[r2SCAN] Sc₂TiZn₃ (P4/mmm), (110) face, t_film = 13.7 Å: calculated band gap = 0.00 eV
[r²SCAN+rVV10] a-Hf₀.₆₈Ta₀.₃₂O₂.₁₆ (remark: a learned potential made the glass): electronic dielectric constant = 4.47, static dielectric constant ε0 = 20.4
[PBEsol] YHfP₂ (R3̄m): formation energy = -1.52 eV per atom
[r²SCAN+rVV10] Hf2S5 (P21/m): density = 5.75 g/cm3, ΔE vs. competing phases = 2 meV/atom, atomisation energy per atom = 5.68 eV per atom
[r2SCAN] Ca8IrPt2 (Cm): Ca 3d projected DOS at the Fermi level (states/eV per Ca atom) = 0.31, Ir 5d projected DOS at the Fermi level (states/eV per Ir atom) = 0.21, Pt 5d projected DOS at the Fermi level (states/eV per Pt atom) = 0.060
[r²SCAN+rVV10] AgSn₂TeS₃ (R3̄m): number of electrons in occupied 4d states per Ag atom = 9.8, occupied Ag 4d band centre relative to the VBM = -3.96 eV, number of electrons in occupied 5s states per Sn atom = 1.4, occupied Sn 5s band centre relative to the VBM = -7.48 eV, number of electrons in occupied 5p states per Sn atom = 1.9, number of electrons in occupied 5s states per Te atom = 1.8
[r²SCAN + spin-orbit coupling] TiTeSe4 (Imma) (remark: The undoped crystal's own electrons and holes change the coefficient by 10 μV/K or more up to 10¹⁸ per cm³ at 300 K, up to 10¹⁹ at 600 K and up to 10²⁰ at 900 K, and the second set's often at heavier doping and lower temperature too. Those values hang on the gap, and on giving electrons and holes the same relaxation time. r2SCAN usually makes a gap too narrow. HSE06 gives these bands a gap of 0.45 eV): σa/τ (undoped, 300 K) = 0.076 ×10¹⁸ per Ω m s, σa/τ (undoped, 600 K) = 0.97 ×10¹⁸ per Ω m s, σa/τ (undoped, 900 K) = 3.0 ×10¹⁸ per Ω m s, intrinsic b-axis conductivity normalised by the relaxation time τ at room temperature = 0.038 ×10¹⁸ per Ω m s, intrinsic b-axis conductivity normalised by the relaxation time τ at 600 K = 0.47 ×10¹⁸ per Ω m s, intrinsic b-axis conductivity normalised by the relaxation time τ at 900 K = 1.6 ×10¹⁸ per Ω m s
[r2SCAN] Sr3SbO6 (R-3): B/G = 3.01, speed of sound (longitudinal) = 5.25 km s⁻¹, transverse acoustic velocity = 2.52 km s⁻¹, mean sound velocity vm = 2.83 km s⁻¹, Debye temperature = 331 K, amorphous limit of the lattice thermal conductivity = 0.88 W/(m·K)
[r²SCAN+rVV10] K₂U₂Se₅ (Cmce): E_hull = 2 meV/atom, atomisation energy per atom = 4.62 eV per atom, density = 6.31 g/cm3
[r²SCAN shifted to the HSE06 gap] Sr2AcTaN4 (Pmn21): calculated E_onset − Eg = 0.69 eV, direct absorption edge (α = 10 μm⁻¹) = 3.56 eV, 589 nm absorption coefficient due to k-conserving transitions = 0.00 per μm, ideal PCE at 0.5 μm absorber thickness (direct transitions only) = 3.3 %
[HSE06] amorphous La2Si2O7, Al on Si's site (remark: this method missed its lab check; a learned potential made the glass; only 2 of 6 sites gave a value): site-to-site standard deviation of the vertical transition level (0 → -1) relative to the valence band maximum = 0.06 eV
[HSE06 + spin-orbit coupling] Cu₂GaAlS₄ (I4̄2m), holes in the valence band: peak thermoelectric power factor per relaxation time at room temperature = 9.8 ×10¹⁰ W/(m K² s), peak thermoelectric power factor per relaxation time at 600 K = 36 ×10¹⁰ W/(m K² s), peak thermoelectric power factor per relaxation time at 900 K = 64 ×10¹⁰ W/(m K² s)
[HSE06 + spin-orbit coupling] SnIrS (P21/c), holes: Seebeck coefficient (1e+18 cm⁻³ doping, 600 K) = 500 μV K⁻¹, Seebeck coefficient (1e+19 cm⁻³ doping, 600 K) = 308 μV K⁻¹, Seebeck coefficient (1e+20 cm⁻³ doping, 600 K) = 139 μV K⁻¹, Seebeck coefficient (1e+21 cm⁻³ doping, 600 K) = 59 μV K⁻¹
[r2SCAN] Sc₂MgZn (P4/mmm): magnitude of CQ(Mg) = 0.524 MHz, highest ν_NQR(Mg) = 0.157 MHz, zinc electric field gradient (Vzz) = 0.00 ×10²¹ V/m²
[r2SCAN] SrRuF₆ (P1̄): net magnetization = 0.00 μB per atom
[r²SCAN+rVV10] KLaTeSe (R3m), neutral selenium vacancy (V(Se)): ΔM_tot per vacancy = 1.07 μ_B